According to hybrid DFT (HSE06), Rb2O8IBr in I-4m2 has a unit cell volume of 479.6 Å³, a number of formula units Z of 2 and a volume per atom of 19.98 Å³. At the PET-OMat-S (machine-learned potential) level, LaCu2AsP in Fmm2 shows a unit cell volume (Z = 4) of 358.6 Å³.